Calculated properties

When AlB2-type tantalum diboride in #191 is calculated with r2SCAN+rVV10, the formation energy from the elements is -0.70 eV atom⁻¹. When it is measured, the formation enthalpy is -52 kcal/mol (AlB2 type, 298 K).
We ran PET-OMAD-S (machine-learned potential) on A15 GaNb₃ and found that its formation energy from the elements is -0.20 eV atom⁻¹.
When RuSb₂Te in #14 is calculated with r2SCAN+rVV10, the formation energy from the elements is -0.31 eV atom⁻¹.
We ran r²SCAN on ordered Zr₂Ge₀.₅Si₀.₅ in #129 and found that its formation energy from the elements is -0.71 eV atom⁻¹.
When LiMgPdSb in #216 is calculated with GGA-PBEsol, the formation energy from the elements is -0.60 eV atom⁻¹.
When Ta2B in P-3m1 is calculated with GGA-PBE, the formation energy from the elements is -0.38 eV atom⁻¹.
When KBaFe2O3N in P-1 is calculated with r²SCAN, the formation energy from the elements is -1.61 eV atom⁻¹.
When ordered K₀.₅Na₀.₅FeO₂ in #20 is calculated with GGA-PBE, the formation energy from the elements is -1.51 eV atom⁻¹.